First-principles data

IrSF (space group R3m), at 300 K by r²SCAN+rVV10 => median v_g (heat carriers, highest-κ direction) 2.5 km/s, median lifetime of heat-carrying phonons along the direction of highest thermal conductivity 31 ps
potassium beryllium fluoroborate (KBe2(BO3)F2) (space group R-3c), at 300 K by r2SCAN => median group velocity of heat-carrying phonons 3.6 km/s, median relaxation time of heat-carrying phonons 1.1 ps